Calculated properties

DFT (r2SCAN) gives the (10-11) surface plane of hexagonal CuS (terminated by CuS over Cu) a surface formation energy of 0.66 J m⁻².

r2SCAN+rVV10 gives the (01-15) surface plane of rhombohedral Ca<sub>3</sub>SnSe<sub>4</sub> (R-3m) a surface formation energy of 0.54 J m⁻².

DFT (r2SCAN) gives the (100) surface plane of tetragonal Zr<sub>2</sub>TiGeO<sub>8</sub> (I-42m) a surface formation energy of 1.11 J m⁻².

DFT (r2SCAN) gives the (100) surface plane of monoclinic Li<sub>2</sub>MnTeO<sub>6</sub> (C2) (9.5 Å thin film) a surface formation energy of 1.31 J m⁻².

DFT (r2SCAN) predicts that the (01-12) surface plane of rhombohedral Sc<sub>3</sub>Hf<sub>5</sub>N<sub>8</sub> (R-3m) has a surface formation energy of 1.60 J m⁻².

DFT-PBEsol predicts that the (11-20) surface of PtPd2Au (C2/m) (8.3 Å film) has a surface formation energy of 1.92 J m⁻².

r2SCAN+rVV10 gives the (21-30) surface plane of hexagonal KTaTe<sub>2</sub> (P6<sub>3</sub>/mmc) a surface formation energy of 0.52 J m⁻².

DFT (r2SCAN) gives the (001) surface plane of tetragonal CaCo<sub>4</sub> (I4/mmm) a surface formation energy of 1.52 J m⁻².

r2SCAN+rVV10 predicts that the (110) surface plane of orthorhombic TiP<sub>2</sub>S<sub>6</sub> (Fdd2) has a surface formation energy of 0.25 J m⁻².

r2SCAN+U predicts that the (013) surface plane of orthorhombic BaNd<sub>2</sub>NiO<sub>5</sub> (Immm) has a surface formation energy of 0.96 J m⁻².

r2SCAN+rVV10 predicts that the (112) surface plane of orthorhombic YFe<sub>2</sub>SiC (Cmcm) has a surface formation energy of 2.00 J m⁻².

DFT (r2SCAN) gives the (110) surface of Sr2MgTeO6 (C2/m) a surface formation energy of 1.41 J m⁻².

r2SCAN+rVV10 gives the (-121) surface plane of triclinic Hg<sub>7</sub>AuIn<sub>32</sub>Se<sub>24</sub> (P1) (remark: perhaps lowered by a distortion) a surface formation energy of 0.39 J m⁻².

r2SCAN+SOC predicts that the (010) surface plane of monoclinic Sr<sub>2</sub>Cu<sub>2</sub>HfSe<sub>5</sub> (C2/m) (6.0 Å thin film) (remark: doubtful: it includes the strain energy of another functional's geometry) has a surface formation energy of 0.73 J m⁻².

HSEsol predicts that the (100) surface plane of tetragonal V<sub>2</sub>RhGa (I4/mmm) (8.2 Å thin film) (remark: doubtful: it includes the strain energy of another functional's geometry) has a surface formation energy of 2.66 J m⁻².

DFT (LDA) predicts that the (100) surface of β-WB (Cmcm) (4.7 Å film) (remark: doubtful: it includes the strain energy of another functional's geometry) has a surface formation energy of 4.37 J m⁻².